{"formula": "Ta2N", "sg": "P4/nmm", "xc": "r2SCAN meta-GGA", "total spin moment [μB per formula unit]": 0.00}
{"formula": "EuCa2Sn4", "sg": "Immm", "xc": "DFT (PBEsol)", "remark": "another spin order may be lower", "total magnetic moment per formula unit [μB]": 6.99}
{"formula": "NbCrC2", "sg": "R-3m", "xc": "r2SCAN meta-GGA", "net moment [μB per formula unit]": 0.00}
{"formula": "lithium fluoride", "sg": "P42/mnm", "xc": "r2SCAN meta-GGA", "total magnetic moment [μB/formula unit]": 0.00}